With r²SCAN, we obtain for VPt₂Zn in No. 123 a R at λ = 450 nm of 58 %, a R at λ = 550 nm of 58 %, a R at λ = 633 nm of 57 % and a R at λ = 650 nm of 57 %.

With r2SCAN+U, we obtain for LiTi2O4 in P2/m a R at λ = 450 nm of 12 %, a R at λ = 550 nm of 9 %, a R at λ = 633 nm of 7 % and a R at λ = 650 nm of 7 %.

Calculations on Y₂Pt₄AgGa₃ in No. 115 with r²SCAN yield a R at λ = 450 nm of 40 %, a R at λ = 550 nm of 52 %, a R at λ = 633 nm of 59 % and a R at λ = 650 nm of 59 %.

Calculations on LaMg₂Ag in No. 63 with r²SCAN yield a R at λ = 450 nm of 68 %, a R at λ = 550 nm of 69 %, a R at λ = 633 nm of 69 % and a R at λ = 650 nm of 69 %.

Calculations on Y₃Zn₉In₂ in No. 71 with r²SCAN yield a R at λ = 450 nm of 54 %, a R at λ = 550 nm of 57 %, a R at λ = 633 nm of 60 % and a R at λ = 650 nm of 61 %.

Calculations on ThAm₂O₆ in No. 164 with r²SCAN yield a R at λ = 450 nm of 14 %, a R at λ = 550 nm of 11 %, a R at λ = 633 nm of 9 % and a R at λ = 650 nm of 8 %.

Calculations on La₂MnAuC in No. 123 with r²SCAN yield a R at λ = 450 nm of 43 %, a R at λ = 550 nm of 48 %, a R at λ = 633 nm of 50 % and a R at λ = 650 nm of 51 %.

With r²SCAN, we obtain for Pd₇Cu₂Ag₃ in No. 69 a R at λ = 450 nm of 56 %, a R at λ = 550 nm of 62 %, a R at λ = 633 nm of 64 % and a R at λ = 650 nm of 65 %.

Calculations on Ti₃Rh₂Zn in No. 164 with r²SCAN yield a R at λ = 450 nm of 48 %, a R at λ = 550 nm of 48 %, a R at λ = 633 nm of 56 % and a R at λ = 650 nm of 57 %.

With r²SCAN, we obtain for Li₄SrIn₈ in No. 139 a R at λ = 450 nm of 72 %, a R at λ = 550 nm of 70 %, a R at λ = 633 nm of 71 % and a R at λ = 650 nm of 71 %.

With r²SCAN, we obtain for Sr3Pt2Ge4 in C2/m a R at λ = 450 nm of 42 %, a R at λ = 550 nm of 44 %, a R at λ = 633 nm of 48 % and a R at λ = 650 nm of 49 %.

Calculations on Ti₂Pd₃Ag in No. 123 with r²SCAN yield a R at λ = 450 nm of 41 %, a R at λ = 550 nm of 44 %, a R at λ = 633 nm of 47 % and a R at λ = 650 nm of 49 %.